Calculated properties

compound & symmetry & method & volume of the conventional unit cell (16 atoms) [Å³] & volume per atom [Å³] \\
\hline
BaMnSb2 & I4/mmm & DFT-r2SCAN & 496.0 & 31.00 \\